DFT results

Within HSE06, beta-MoB (Cmcm) is found to have a unit cell volume (8 atoms) of 81.18 Å³ and a volume per atom of 10.15 Å³.
orthorhombic Cs$_{2}$Ni$_{3}$S$_{4}$ (Fmmm) was studied in r²SCAN, where its unit cell volume (36 atoms) equals 880.9 Å³ and its volume per atom equals 24.47 Å³.